| formula | space group | theory | remark | result |
|---|---|---|---|---|
| Be₃Zn₃Se₃Te₂S | P31m | MACE-MPA-0 (machine-learned potential) | - | cell volume V (Z = 1) 262.1 Å³ |
| chalcopyrite copper indium diselenide | I4̄2d | PET-MAD-S 1.6 (machine-learned potential) | - | cell volume V 393.4 Å³; number of formula units Z 4 |
| intermetallic HfZrHg₂ | P4mm | DFT (r2SCAN) | - | cell volume V 85.72 Å³; number of atoms in the cell 4 |
| rubidium lithium tantalum oxide RbLiTa₂O₆ | Fm3̄m | DFT (PBEsol) | - | cell volume V 505.2 Å³; number of formula units Z 4 |
| intermetallic TiTaMoAl | Cmm2 | DFT (PBEsol) | - | cell volume V 128.4 Å³; number of formula units Z 2; volume per atom 16.05 Å³ |
| barium yttrium zinc oxide BaY₂ZnO₅ | Pnma | revPBE | - | cell volume V 520.2 Å³; number of atoms in the cell 36; volume per atom 14.45 Å³ |
| cesium rubidium platinum chloride CsRbPtCl₆ | F4̄3m | PET-MAD-S 1.6 (machine-learned potential) | - | cell volume V (Z = 4) 1056 Å³ |
| AgHg₂InSe₃S | Cm | hybrid DFT (HSE06) | - | cell volume V 446.6 Å³; number of formula units Z 2; volume per atom 27.91 Å³ |
| rhombohedral LN | R3c | vdW-DF3-opt1 | - | cell volume V (hexagonal axes) 314.9 Å³; number of atoms in the cell 30 |
| Ga₂GeTe | I4̄2d | DFT (PBEsol) | - | cell volume V (Z = 4) 420.2 Å³; volume per atom 26.26 Å³ |
| iron gallium germanide Fe₄₇GaGe₁₆ | I4/mmm | DFT (r2SCAN) | - | cell volume V 1583 Å³; number of atoms in the cell 128 |
| barium calcium tin oxide BaCaSn₂O₆ | P4/mmm | MACE-MPA-0 (machine-learned potential) | - | cell volume V (10 atoms) 140.4 Å³; volume per atom 14.04 Å³ |
| calcium sulphide | F4̄3m | vdW-DF3-opt2 | - | cell volume V (Z = 4) 243.4 Å³; volume per atom 30.42 Å³ |
| intermetallic BaLa₄Y₄ | I4/mmm | PET-OMat-S (machine-learned potential) | - | cell volume V (18 atoms) 664.3 Å³ |
| BiOF | P3m1 | r2SCAN+D3(BJ) | - | cell volume V 49.74 Å³; number of formula units Z 1; volume per atom 16.58 Å³ |
| NaPb₂IO₆ | P2₁/c | DFT (r2SCAN) | - | cell volume V 282.2 Å³; number of formula units Z 2 |
| intermetallic W₃MoAl₄ | P4mm | DFT (PBE) | - | cell volume V (8 atoms) 124.5 Å³ |
| Ta₃TiC₂Pb₂ | P3m1 | DFT (r2SCAN) | - | cell volume V (Z = 1) 129.3 Å³ |
| intermetallic HfPd₂In | P4/mmm | DFT (r2SCAN) | - | cell volume V (4 atoms) 72.43 Å³ |
| rubidium indium sulfide RbInS₂ | C2/c | optB88-vdW | - | cell volume V (64 atoms) 1918 Å³ |
| tin hafnium molybdenum sulfide SnHfMoS₆ | P3m1 | r2SCAN+rVV10 | - | cell volume V (9 atoms) 189.4 Å³; volume per atom 21.04 Å³ |
| SnGeP2 | I-42d | DFT (PBEsol) | - | cell volume V 344.6 Å³; number of formula units Z 4 |
| barium rhenium boride BaRe₄B₄ | P4₂/n | DFT (r2SCAN) | - | cell volume V (18 atoms) 243.2 Å³ |
| cadmium selenide | P3₁21 | DFT (PBEsol) | doubtful: the cell's symmetry or starting geometry may have kept it from a lower structure | cell volume V (6 atoms) 149.4 Å³ |